| compound | symmetry | functional | result |
|---|---|---|---|
| 1T-HfSe2 | P-3m1 | PET-OMat-S+D3(BJ) (machine-learned potential) | unit cell volume 72.81 Å³; number of formula units Z 1 |
| Ba2CdB2O6 | #166 | vdW-DF-cx | unit cell volume (hexagonal axes, Z = 3) 442.8 Å³ |